Computed values

r²SCAN run on indium sulfide InS (Pnnm, orthorhombic) (remark: doubtful) finished: imaginary refractive index (589 nm) = 0.033